{"formula": "Sb4Al4P3As5", "sg": "Cm", "xc": "DFT (r2SCAN)", "cell volume V [Å³]": 852.7, "number of atoms in the cell": 32}
{"formula": "K2MgGeS4", "sg": "I-42m", "xc": "PBEsol+D3", "unit cell volume (Z = 2) [Å³]": 360.1}
{"formula": "Mg2Ag7Al2", "sg": "Imm2", "xc": "DFT (r2SCAN)", "volume of the unit cell [Å³]": 382.6, "number of atoms in the cell": 22}
{"formula": "intermetallic Ni3Ag2PtCu9", "sg": "Cm", "xc": "DFT (r2SCAN)", "remark": "doubtful", "unit cell volume [Å³]": 374.0, "number of atoms in the cell": 30}
{"formula": "Ba2Sb2AsP3", "sg": "P1", "xc": "MACE-MPA-0 (machine-learned potential)", "unit cell volume [Å³]": 231.9, "number of atoms in the cell": 8}
{"formula": "titanium zinc nitride (Ti3ZnN)", "sg": "Cmcm", "xc": "DFT (r2SCAN)", "volume of the conventional unit cell (20 atoms) [Å³]": 270.2, "volume per atom [Å³]": 13.51}
{"formula": "LiLaAg2", "sg": "P4/mmm", "xc": "PET-OMAD-S (machine-learned potential)", "cell volume V [Å³]": 91.68, "number of atoms in the cell": 4, "volume per atom [Å³]": 22.92}
{"formula": "Al2Ga2N3As", "sg": "Cm", "xc": "DFT (LDA)", "cell volume V [Å³]": 209.2, "number of atoms in the cell": 16, "volume per atom [Å³]": 13.08}